Calculated properties

r2SCAN meta-GGA run on Mn2FeB2 (P4/mbm, tetragonal), (110)-oriented surface, terminated by Mn over 2 Fe and, on the other side, terminated by B over Mn2B2 finished: averaged surface energy E_surf = 3.22 J/m2, mean tensile surface stress τ (in-plane average) = 3.0 N/m